Computed values

With r2SCAN+rVV10, we obtain for CuAu-ordered CuGaS2 (P-4m2) a magnetic moment of 0.00 μB per formula unit. With DFT-r2SCAN, we obtain for PrRuSn (Pnma, #62) (remark: 4f moments left out) a net magnetic moment of 0.00 μB/formula unit.